First-principles data

yttrium fluoride [Pnma, orthorhombic], migration of the W interstitial, orthorhombic, q = +2, unpaired electrons: 2; HSE06; migration barrier along [0 1 0]: 1.81 eV
tin dioxide [P4₂/mnm, tetragonal], migration of the Ca interstitial, rutile, q = +2; r2SCAN; migration barrier along [0 0 1]: 0.21 eV; upper bound to the energy barrier for migration in three dimensions: 1.86 eV
Ca3 Cu1 Ni8 [R3̄m, rhombohedral], migration of the Ni interstitial, path: the easiest; r2SCAN on a learned potential's paths; diffusion barrier: 0.52 eV
indium phosphide, migration of the F interstitial, zinc-blende, q = -1; RPA+ on r2SCAN's orbitals (remark: not checked against measurements); barrier to long-range migration in 3D: 1.08 eV
gallium arsenide [F4̄3m, cubic], migration of the Zr interstitial, zinc-blende, q = +2, unpaired electrons: 2; HSE06 (remark: The search reached its limit of time before it had tried every likely hop, so a lower path is likelier than usual; If the spin changes on the way, to 0 unpaired electrons, the barrier in r2SCAN could be as low as 1.20 eV; If the spin changes on the way, to 0 unpaired electrons, the barrier in HSE06 could be as low as 1.32 eV); E_mig for 3D diffusion: 1.93 eV
aluminum nitride, migration of the Cl interstitial, wurtzite, q = +1; RPA+ on HSE06's orbitals (remark: this method missed its lab check); barrier to long-range migration in 3D: 1.57 eV
titanium dioxide [P4₂/mnm, tetragonal], v_Ti-mediated La_Ti diffusion, rutile, q = -5; HSE06 (remark: The guest and the vacancy have formal charges of one sign, so they may repel, and be kept together only by the definition); E_mig for 3D diffusion: 1.94 eV
boron nitride [F4̄3m, cubic], migration of the C interstitial, zinc-blende, q = +2; HSE06; E_mig for 3D diffusion: 1.58 eV
titanium [P6₃/mmc, hexagonal], v_Ti-mediated Ta_Ti diffusion, hcp; r2SCAN; E_mig for 3D diffusion: 0.59 eV; energy of the highest-lying transition state in which the impurity atom moves: 0.59 eV; diffusion activation energy: 2.87 eV; vacancy formation energy: 2.34 eV; E_b(sol–vac) (attraction positive): 0.07 eV [expt.: Ti (β, Im-3m): activation energy of diffusion 3.209 eV (for Ta, above about 1200 C, radioactive tracer)]
InGaZnO4, Fe migration by the interstitial mechanism, ordered crystalline, charge +3, unpaired electrons: 5; RPA+ on HSE06's orbitals (remark: this method missed its lab check); migration barrier along [0 1 0]: 1.14 eV
WS2, Cl migration by the interstitial mechanism, bulk 2H, charge +1; CCSD(T) embedded in RPA+ (remark: In this method r2SCAN's two structures are level within 0.03 eV, so they probably aren't its own minimum and saddle, and its own barrier may be higher; The program warned of gap_may_close; this method missed its lab check); E_mig (within the (0 0 1) plane): 0.00 eV
hafnium oxide [Pca2₁, orthorhombic], migration of the P interstitial, polar orthorhombic, q = +5; r2SCAN; migration barrier along [0 0 1]: 1.44 eV; activation barrier for migration along the (0 1 0) plane (upper bound): 1.93 eV; upper bound to the energy barrier for migration in three dimensions: 2.99 eV
indium oxide, migration of the Fe interstitial, bixbyite, q = +3, unpaired electrons: 5; r2SCAN (remark: this method missed its lab check); barrier to long-range migration in 3D: 1.07 eV
magnesium oxide [Fm3̄m, cubic], v_O-mediated C_O diffusion, rock-salt, q = -2; HSE06; E_mig for 3D diffusion: 4.68 eV; energy of the highest-lying transition state in which the impurity atom moves: 4.68 eV
La2O3, B migration by the interstitial mechanism, hexagonal, charge -1, unpaired electrons: 2; r2SCAN (remark: If the spin changes on the way, to 0 unpaired electrons, the barrier in r2SCAN could be as low as 1.32 eV; If the spin changes on the way, to 0 unpaired electrons, the barrier in HSE06 could be as low as 1.39 eV; this method missed its lab check); E_mig (within the (0 0 1) plane): 1.61 eV
Al2O3, Cu migration by the interstitial mechanism, θ-phase, charge +1; CCSD(T) embedded in RPA+ (remark: In this method r2SCAN's two structures are level within 0.03 eV, so they probably aren't its own minimum and saddle, and its own barrier may be higher; this method missed its lab check); migration barrier along [0 1 0]: 0.02 eV
silicon carbide [F4̄3m, cubic], migration of the Li interstitial, 3C, q = +1; HSE06; E_mig for 3D diffusion: 2.01 eV
As1 B1 Si2 [I4̄2d, tetragonal], As vacancy migration, path: the easiest; r2SCAN on a learned potential's paths; diffusion barrier: 2.87 eV
BAs, Br migration by the interstitial mechanism, zinc-blende, charge +1; r2SCAN (remark: this method missed its lab check); barrier to long-range migration in 3D: 1.16 eV
chalcopyrite cadmium tin phosphide [I4̄2d, tetragonal], migration of the Cd interstitial, ion charge: 2, path: the easiest; HSE06 on a learned potential's paths; diffusion barrier: 0.41 eV
N5 Nb1 Sr5 [Pbcm, orthorhombic], Sr vacancy migration, ion charge: 2, path: the easiest; HSE06 on a learned potential's paths; diffusion barrier: 1.02 eV
ZrO2 [P21/c], Pt migration by the interstitial mechanism, monoclinic, charge 0; r2SCAN (remark: The lowest form's or the saddle's largest moves, in the smaller cell and then in HSE06, add up to over 0.8 Å, so HSE06's value is less sure); E_mig within the (1 0 0) plane: 2.39 eV; upper bound to the energy barrier for migration in three dimensions: 2.92 eV
disilicon dinitride oxide, migration of the Cu interstitial, orthorhombic, q = +1; r2SCAN (remark: this method missed its lab check); migration barrier along [0 0 1]: 0.24 eV
zinc telluride, migration of the N interstitial, zinc-blende, q = 0, unpaired electrons: 1; r2SCAN (remark: The search reached its limit of time before it had tried every likely hop, so a lower path is likelier than usual; this method missed its lab check); barrier to long-range migration in 3D: 0.80 eV